First-principles data

tetragonal ordered AlAs0.5P0.5 (space group P-4m2), P_Al center by r²SCAN with HSE06 band edges → ZPL energy for electron capture by the +2 charge state 0.97 eV, reorganization energy for electron capture by the q = +2 defect 0.24 eV, average phonon energy ⟨ħω⟩ for electron trapping at a defect of charge +2 35 meV, lower bound on the electron–phonon coupling strength (Huang–Rhys S) for electron capture at defect charge +2 6.9, classical electron capture barrier for charge state +2 0.53 eV, peak emission energy Eem for electron capture at charge +2 (if radiative) 0.72 eV
monoclinic PS2 (space group C2/m) by HSE06+D3 → calculated band-gap energy 1.3 eV